Calculated properties

Crystal, Space group, System, Method, Remark, Result
"amorphous SiO2-K2O-B2O3 (19.4 mol% K2O and 9.7 mol% B2O3, balance SiO2)", -, -, r2SCAN+rVV10, a learned potential made the glass, specific heat capacity in the harmonic approximation at 500 K 0.946 J/(g K); specific heat capacity in the harmonic approximation at 600 K 1.00 J/(g K)
W3MoTe2Se6, P-6m2, at 600 K, r2SCAN+rVV10, -, phononic part of the thermal conductivity for heat flow along the crystallographic a axis 21 W m⁻¹ K⁻¹; lattice thermal conductivity along the b axis 21 W m⁻¹ K⁻¹; phonon thermal conductivity parallel to c 0.44 W m⁻¹ K⁻¹
Ba2ThMoO6 (barium thorium molybdenum oxide), "I4/m, No. 87", -, r2SCAN+U, -, hull distance 51 meV per atom; mass density 7.28 g/cm3; formation enthalpy with spin-orbit coupling -3.152 eV/atom
TaWSe4 (tantalum tungsten selenide), "P-6m2, No. 187", "neutral tantalum vacancy (V_Ta), 24-atom cell, from the pure elements", PET-OMat-S (machine-learned potential), doubtful: it includes the strain energy of another functional's geometry, E_form 4.0 eV